Simulation summary

When Sr6YAl(BO3)6 (space group R-3) is calculated with r2SCAN meta-GGA, the field gradient Vzz (Al) is 0.015 ×10²¹ V/m², the field gradient's asymmetry (Al) is 0.00, the quadrupole coupling size (Al) is 0.053 MHz, the highest NQR line (Al) is 0.016 MHz, the field gradient Vzz (B) is 2.67 ×10²¹ V/m² and the field gradient's asymmetry (B) is 0.19.
When La5InSn2 (space group I4/mcm) is calculated with r2SCAN meta-GGA, the field gradient Vzz (In) is 14.3 ×10²¹ V/m², the field gradient's asymmetry (In) is 0.00, the quadrupole coupling size (In) is 267 MHz and the highest NQR line (In) is 44.4 MHz.
When C10H10N6O (space group C2/c) is calculated with r2SCAN+rVV10, the field gradient Vzz (O) is -13.8 ×10²¹ V/m², the field gradient's asymmetry (O) is 0.81, the quadrupole coupling size (O) is 8.53 MHz and the highest NQR line (O) is 2.33 MHz.
We ran r2SCAN meta-GGA on SrPt4Ge2 (space group P4_2/mnm) and found that its field gradient Vzz (Sr) is 3.44 ×10²¹ V/m², its field gradient's asymmetry (Sr) is 0.63, its quadrupole coupling size (Sr) is 25.4 MHz, its highest NQR line (Sr) is 4.09 MHz, its field gradient Vzz (Ge) is 5.13 ×10²¹ V/m² and its field gradient's asymmetry (Ge) is 0.07.
We ran r2SCAN meta-GGA on Nb2NiGe (space group P2_1/m) and found that its field gradient Vzz (Ni) is 2.03 ×10²¹ V/m², its field gradient's asymmetry (Ni) is 0.97, its quadrupole coupling size (Ni) is 7.97 MHz, its highest NQR line (Ni) is 4.57 MHz, its field gradient Vzz (Ge) is 1.57 ×10²¹ V/m² and its field gradient's asymmetry (Ge) is 0.76.
When CrMn2Fe (space group P4/mmm) is calculated with r2SCAN meta-GGA, the field gradient Vzz (Cr) is 3.33 ×10²¹ V/m², the field gradient's asymmetry (Cr) is 0.00, the quadrupole coupling size (Cr) is 12.1 MHz, the highest NQR line (Cr) is 6.04 MHz, the field gradient Vzz (Mn) is -2.86 ×10²¹ V/m² and the field gradient's asymmetry (Mn) is 0.92.
We ran r2SCAN+rVV10 on Mg2BeCl6 (space group C2/c) and found that its field gradient Vzz (Mg) is 1.47 ×10²¹ V/m², its field gradient's asymmetry (Mg) is 0.47, its quadrupole coupling size (Mg) is 7.09 MHz, its highest NQR line (Mg) is 2.04 MHz, its field gradient Vzz (Be) is -0.056 ×10²¹ V/m² and its field gradient's asymmetry (Be) is 0.37.
When Ce3Pb5Sn2 (space group Cmmm) is calculated with r2SCAN meta-GGA, the field gradient Vzz (Sn) is -19.7 ×10²¹ V/m² and the field gradient's asymmetry (Sn) is 0.69.
We ran r2SCAN meta-GGA on Fr2KAmF6 (space group Fm-3m) and found that its field gradient Vzz (F) is 0.63 ×10²¹ V/m² and its field gradient's asymmetry (F) is 0.27.
When CaV2O2F8 (space group C2/m) is calculated with r2SCAN+rVV10, the field gradient Vzz (Ca) is 2.00 ×10²¹ V/m², the field gradient's asymmetry (Ca) is 0.47, the quadrupole coupling size (Ca) is 1.97 MHz, the highest NQR line (Ca) is 0.413 MHz, the field gradient Vzz (V) is -2.08 ×10²¹ V/m² and the field gradient's asymmetry (V) is 0.66.
We ran r2SCAN meta-GGA on PbTaSe2 (space group P-6m2) and found that its field gradient Vzz (Pb) is 76.1 ×10²¹ V/m², its field gradient's asymmetry (Pb) is 0.00, its field gradient Vzz (Ta) is -8.82 ×10²¹ V/m², its field gradient's asymmetry (Ta) is 0.00, its quadrupole coupling size (Ta) is 676 MHz and its highest NQR line (Ta) is 145 MHz.
We ran r2SCAN meta-GGA on LiBa2CoH6 (space group P-3m1) and found that its field gradient Vzz (H) is 0.27 ×10²¹ V/m², its field gradient's asymmetry (H) is 0.28, its quadrupole coupling size (H) is 0.018 MHz and its highest NQR line (H) is 0.015 MHz.